{"compound": "NiFe2Se4", "space_group": "C2/m", "method": "r2SCAN", "density of electronic states at εF [per eV per atom]": 0.34}
{"compound": "Tm6FeSb2", "space_group": "P-62m", "method": "r2SCAN+rVV10", "unscreened free-electron (Drude) plasma energy [eV]": 2.01, "smallest principal value of unscreened ħω_p [eV]": 1.88, "energy of the lowest-lying plasmon [eV]": 14.74, "opaque-surface solar absorptance α_sol [%]": 51, "visible light transmission (VLT) through a 10 nm film [%]": 36, "hyperbolic bandwidth [eV]": 0.00}
{"compound": "amorphous HfO2", "system": "Mg on Hf's site, mean over sites", "method": "HSE06", "remark": "this method failed its lab check; a learned potential made the glass", "(1−/2−) CTL above the VBM [eV]": 1.32, "(1−/2−) CTL below the CBM [eV]": 4.30}
{"compound": "Sc2TeS2", "space_group": "Immm", "system": "temperature: 300, bands: hse06, carriers: electrons, doping: 19", "method": "AMSET without the carriers' screening of phonons (r2SCAN's bands fitted to HSE06's, with spin-orbit coupling)", "n-type carrier mobility at 300 K computed with AMSET [cm² V⁻¹ s⁻¹]": 71, "second-best-axis μn at 300 K computed with AMSET [cm² V⁻¹ s⁻¹]": 70, "POP share of the total electron scattering rate at 300 K (pure crystal) [%]": 95, "Fröhlich scattering rate for electrons in the pristine material at 300 K [per ps]": 47.0, "AMSET-calculated mobility at 300 K for an electron concentration of 10¹⁹ cm⁻³ [cm² V⁻¹ s⁻¹]": 48, "electron conductivity σn at 300 K (10¹⁹ electrons/cm³, AMSET) [S/cm]": 78}